Simulation summary

When Ba2IF3 in P-3m1 is calculated with r2SCAN+rVV10, the volume of the unit cell (Z = 1) is 139.3 Å³.

We ran PBEsol+D3 on Ca1 O3 Sn1 in Cmcm and found that its unit cell volume is 244.0 Å³ and its number of atoms in the cell is 20.

When S2 Sn1 Te2 W1 in P3m1 is calculated with rVV10, the cell volume V is 155.6 Å³ and the number of formula units Z is 1.

We ran PBE on face-centered cubic Ti and found that its unit cell volume (4 atoms) is 69.84 Å³.

We ran PBEsol on O6 Sn1 Sr2 Ti1 in P4/mmm and found that its unit-cell volume (Z = 1) is 126.4 Å³.

We ran PBE+D3(BJ) on Bi1 Cs2 Mg2 Sb1 in P4mm and found that its volume of the conventional unit cell (Z = 1) is 218.8 Å³ and its volume per atom is 36.46 Å³.

We ran PET-OMAD-S (machine-learned potential) on C11b Ti2Pd and found that its conventional cell volume (Z = 2) is 93.20 Å³.

We ran PBE on Al1 Ni2 Sr2 in Fdd2 and found that its cell volume V is 909.6 Å³, its number of formula units Z is 8 and its volume per atom is 22.74 Å³.

We ran r²SCAN on tetragonal beta-Bi2O3 and found that its volume of the unit cell (Z = 4) is 347.6 Å³.

We ran r2SCAN+D3(BJ) on ordered HfSe1.25Te0.75 in Pm and found that its unit-cell volume is 332.1 Å³ and its number of atoms in the cell is 12.

We ran r²SCAN on SrZn3 in R-3m and found that its unit cell volume (hexagonal axes, 12 atoms) is 270.3 Å³.

We ran r²SCAN on Al6 Gd5 La1 O18 in P21/m and found that its unit-cell volume (60 atoms) is 627.6 Å³.

We ran r²SCAN on Al2 Ga1 In2 Sb5 in R3m and found that its unit cell volume (hexagonal axes) is 947.2 Å³ and its number of formula units Z is 3.

When Ba3SeO6 in R-3 is calculated with r2SCANh, the cell volume V (hexagonal axes, Z = 3) is 471.0 Å³.

We ran r²SCAN on S2 Sc3 in R-3c and found that its cell volume (hexagonal axes) is 597.3 Å³ and its number of formula units Z is 6.

We ran MS0 on Cu2 I4 Mg1 in I-42m and found that its volume of the conventional unit cell is 455.3 Å³ and its number of atoms in the cell is 14.

When Ba1 Rh2 S6 Si1 in Cc is calculated with r²SCAN, the volume of the conventional unit cell (Z = 8) is 1852 Å³ and the volume per atom is 23.15 Å³.

We ran PBEsol on LuGaO3 in P63cm and found that its cell volume (Z = 6) is 352.9 Å³.

We ran r²SCAN on Cs2 F3 Hf1 O9 Ta3 in P213 and found that its conventional cell volume (72 atoms) is 1197 Å³ and its volume per atom is 16.62 Å³.

We ran r2SCAN+rVV10 on ReB2-type OsB2 and found that its cell volume V (6 atoms) is 54.00 Å³.

We ran r²SCAN on Cu5 Pd2 Zn1 in Pbam and found that its unit cell volume is 201.3 Å³ and its number of formula units Z is 2.

When Cu7 In1 O4 in P2/m is calculated with PBE, the unit-cell volume is 176.9 Å³ and the number of atoms in the cell is 12.

We ran r²SCAN on HfZr3O8 in C2/m and found that its unit cell volume is 261.8 Å³ and its number of atoms in the cell is 24.

When Lu5PtTe4 in R-3m is calculated with r2SCAN+rVV10, the unit cell volume (hexagonal axes, Z = 3) is 796.2 Å³.